## Sr-Ir-Al compound SrIrAl [P4/nmm, No. 129]
r2SCAN results
reflectance dip wavelength: 550 nm
reflectivity at the dip: 52 %

## Mg-Cu-Al compound MgCu<sub>5</sub>Al<sub>2</sub> [I4<sub>1</sub>/amd, No. 141]
r2SCAN results
reflectance dip wavelength: 650 nm
reflectivity at the dip: 40 %

## Zr<sub>4</sub>SiC<sub>2</sub>P [P-6m2, No. 187]
r2SCAN results
reflectance dip wavelength: 420 nm
reflectivity at the dip: 42 %

## Mg-In-Bi compound Mg<sub>4</sub>In<sub>3</sub>Bi [Pmma, No. 51]
r2SCAN results
reflectance dip wavelength: 600 nm
reflectivity at the dip: 76 %

## quadruple perovskite NaCu<sub>3</sub>V<sub>4</sub>O<sub>12</sub>
r2SCAN results
reflectance dip wavelength: 510 nm
reflectivity at the dip: 26 %

## MgHfAs<sub>2</sub> (magnesium hafnium arsenide) [R-3m, No. 166]
r2SCAN results
reflectance dip wavelength: 430 nm
reflectivity at the dip: 28 %

## Ag<sub>4</sub>SbSe<sub>5</sub> [I4/m, No. 87]
r2SCAN results
reflectance dip wavelength: 610 nm
reflectivity at the dip: 33 %

## Zr-Ir-Pd-Zn compound ZrIrPdZn [F-43m, No. 216]
r2SCAN results
reflectance dip wavelength: 480 nm
reflectivity at the dip: 38 %